Calculated properties

| crystal | symmetry | functional | EFG Vzz (Ca) [×10²¹ V/m²] | EFG asymmetry parameter η at the Ca site | abs(CQ) for Ca [MHz] | highest Ca NQR frequency [MHz] | EFG Vzz (Co) [×10²¹ V/m²] | EFG asymmetry parameter η at the Co site |
|---|---|---|---|---|---|---|---|---|
| Ca3CoN3 | P63/m | r²SCAN | 4.46 | 0.06 | 4.40 | 0.943 | 10.9 | 0.00 |